Computed values

formula	symmetry	theory	result
Hf2PtSe4Te2	P3m1	rev-vdW-DF2	unit cell volume 234.2 Å³; number of formula units Z 1
Na2Pb2S3	P-3m1	r2SCAN+rVV10	unit cell volume (Z = 1) 173.5 Å³
LiCo2O4	P2/m	r2SCAN+U+rVV10	unit cell volume 63.77 Å³; number of formula units Z 1
orthorhombic In2W3O12	-	DFT-r2SCAN	unit cell volume (Z = 4) 1276 Å³
La2RhPdB2N2	P-4m2	r2SCAN+D3(BJ)-ATM	unit cell volume 112.8 Å³; number of formula units Z 1; volume per atom 14.10 Å³
As3SeS2Cl3	R3	rVV10	unit cell volume (hexagonal axes, 27 atoms) 637.6 Å³
CuAuO(SeO3)	P-1	r2SCAN+rVV10	unit cell volume (14 atoms) 201.7 Å³
Ti5Si3	P63/mcm	DFT-PBEsol	unit cell volume (Z = 2) 240.6 Å³; volume per atom 15.04 Å³
K3Cd2ZnSb3	Cmcm	r2SCAN+rVV10	unit cell volume (36 atoms) 1172 Å³
Y2NiAg2	I4/mmm	DFT-r2SCAN	unit cell volume (10 atoms) 204.3 Å³
DyHfN2I	P3m1	DFT-r2SCAN	unit cell volume 95.80 Å³; number of atoms in the cell 5
Ga3Bi3Te4Se2	P-1	Hartree-Fock	unit cell volume (12 atoms) 476.2 Å³
MoRu	Amm2	DFT-PBEsol	unit cell volume 287.8 Å³; number of formula units Z 10
Cd5MnBr12	C2/m	r2SCAN+U+rVV10	unit cell volume (36 atoms) 1024 Å³
AgGaS2	Pna21	DFT-HSE06	unit cell volume 349.6 Å³; number of atoms in the cell 16
ZnTeO3	R-3	r2SCAN+rVV10	unit cell volume (hexagonal axes, Z = 6) 439.2 Å³